Computed values

According to r²SCAN, Ba2PdGe2 in C2/m has a palladium electric field gradient (Vzz) of 13.5 ×10²¹ V/m², a palladium electric field gradient (EFG) asymmetry parameter of 0.04, an unsigned quadrupole coupling constant (QCC) of Pd of 216 MHz and a highest Pd NQR frequency of 64.7 MHz.
At the r²SCAN level, Zr4SnGeC2 in P-6m2 shows a tin electric field gradient (Vzz) of -32.0 ×10²¹ V/m², a tin electric field gradient (EFG) asymmetry parameter of 0.00, a germanium electric field gradient (Vzz) of -21.0 ×10²¹ V/m², a germanium electric field gradient (EFG) asymmetry parameter of 0.00, an unsigned quadrupole coupling constant (QCC) of Ge of 99.6 MHz and a highest Ge NQR frequency of 16.6 MHz.
At the r²SCAN level, Y6ZnGe2S14 in P3 shows a zinc electric field gradient (Vzz) of 0.73 ×10²¹ V/m², a zinc electric field gradient (EFG) asymmetry parameter of 0.00, an unsigned quadrupole coupling constant (QCC) of Zn of 2.16 MHz and a highest Zn NQR frequency of 0.648 MHz.
At the r²SCAN level, Ti5Ta2Al2 in C2/m shows a tantalum electric field gradient (Vzz) of 6.92 ×10²¹ V/m², a tantalum electric field gradient (EFG) asymmetry parameter of 0.49, an unsigned quadrupole coupling constant (QCC) of Ta of 531 MHz, a highest Ta NQR frequency of 111 MHz, an aluminum electric field gradient (Vzz) of 0.96 ×10²¹ V/m² and an aluminum electric field gradient (EFG) asymmetry parameter of 0.14.
According to r²SCAN, Ba3SrPd8 in R3m has a strontium electric field gradient (Vzz) of -0.20 ×10²¹ V/m², a strontium electric field gradient (EFG) asymmetry parameter of 0.00, an unsigned quadrupole coupling constant (QCC) of Sr of 1.45 MHz and a highest Sr NQR frequency of 0.242 MHz.
According to r²SCAN, IrPtGe4 in I4_1/amd has a germanium electric field gradient (Vzz) of -4.25 ×10²¹ V/m², a germanium electric field gradient (EFG) asymmetry parameter of 0.97, an unsigned quadrupole coupling constant (QCC) of Ge of 20.1 MHz and a highest Ge NQR frequency of 3.08 MHz.
According to r²SCAN, Sc2Co3Al in R-3m has a scandium electric field gradient (Vzz) of -0.55 ×10²¹ V/m², a scandium electric field gradient (EFG) asymmetry parameter of 0.00, an unsigned quadrupole coupling constant (QCC) of Sc of 2.95 MHz, a highest Sc NQR frequency of 0.632 MHz, a cobalt electric field gradient (Vzz) of 0.98 ×10²¹ V/m² and a cobalt electric field gradient (EFG) asymmetry parameter of 0.65.
According to r²SCAN, ScHfGa2 in P4/mmm has a scandium electric field gradient (Vzz) of 0.12 ×10²¹ V/m², a scandium electric field gradient (EFG) asymmetry parameter of 0.00, an unsigned quadrupole coupling constant (QCC) of Sc of 0.655 MHz, a highest Sc NQR frequency of 0.140 MHz, a hafnium electric field gradient (Vzz) of 11.0 ×10²¹ V/m² and a hafnium electric field gradient (EFG) asymmetry parameter of 0.00.
At the r²SCAN level, Na2ScInSe4 in P2/m shows a scandium electric field gradient (Vzz) of 0.54 ×10²¹ V/m², a scandium electric field gradient (EFG) asymmetry parameter of 0.06, an unsigned quadrupole coupling constant (QCC) of Sc of 2.86 MHz, a highest Sc NQR frequency of 0.613 MHz, an indium electric field gradient (Vzz) of 2.88 ×10²¹ V/m² and an indium electric field gradient (EFG) asymmetry parameter of 0.21.
According to r²SCAN, NiCuAl in P6_3/mmc has a nickel electric field gradient (Vzz) of 1.37 ×10²¹ V/m², a nickel electric field gradient (EFG) asymmetry parameter of 0.00, an unsigned quadrupole coupling constant (QCC) of Ni of 5.35 MHz, a highest Ni NQR frequency of 2.68 MHz, a copper electric field gradient (Vzz) of -2.31 ×10²¹ V/m² and a copper electric field gradient (EFG) asymmetry parameter of 0.00.
According to r²SCAN, In14SnSb in Amm2 has a tin electric field gradient (Vzz) of -11.5 ×10²¹ V/m², a tin electric field gradient (EFG) asymmetry parameter of 0.67, an antimony electric field gradient (Vzz) of -7.26 ×10²¹ V/m², an antimony electric field gradient (EFG) asymmetry parameter of 0.68, an unsigned quadrupole coupling constant (QCC) of Sb of 95.4 MHz and a highest Sb NQR frequency of 26.6 MHz.
According to r2SCAN+rVV10, (C4H6O2N2)(C2H2O4)·2H2O in P-1 has a nitrogen electric field gradient (Vzz) of -6.88 ×10²¹ V/m², a nitrogen electric field gradient (EFG) asymmetry parameter of 0.43, an unsigned quadrupole coupling constant (QCC) of N of 3.40 MHz and a highest N NQR frequency of 2.92 MHz.